At the PBEsol level, AgCuMn2Sb2 in P-4m2 shows a net magnetic moment of 0.00 μB/formula unit. At the r2SCAN level, Ca3Co4Si4 in I-43m shows a net magnetic moment of 0.00 μB/formula unit. At the r²SCAN+U level, UCs2Cl4F2 in P-1 shows a net magnetic moment of 2.00 μB/formula unit. At the r2SCAN level, MgH(BH4) in P61 shows a net magnetic moment of 0.00 μB/formula unit. According to PBE, CdCo2Ca5 in I4/mcm (remark: another spin order may be lower) has a net magnetic moment of 2.02 μB/formula unit. According to rev-vdW-DF2, Sb5B24O2N22Br6F in P1 has a net magnetic moment of 0.00 μB/formula unit. According to r2SCAN, IrCoMnSi in F-43m has a net magnetic moment of 5.0 μB/formula unit. According to HSEsol, MgRb2I4 in I4/mmm has a net magnetic moment of 0.00 μB/formula unit.